Cs2VW3O12 (R-3m) by HSE06 => largest sphere-integrated V moment magnitude 0.78 Bohr magnetons